DFT results

Q: What does r²SCAN, with independent particles give for CaAl2C2 (space group P-3m1) (gap: own, wavelength: 193, period: 100, width: 30, height: 150)?
A: The film's refractive index n at 193 nm is 2.86 and the film's extinction coefficient k at 193 nm is 1.89.